Simulation summary

CaCoNiSi₂ (I-4m2, no. 119) | PBEsol | unit cell volume (Z = 2): 146.5 Å³
AlGaO3 (R3c) | SevenNet-0 (machine-learned potential) | unit cell volume (hexagonal axes, Z = 6): 280.6 Å³ | volume per atom: 9.352 Å³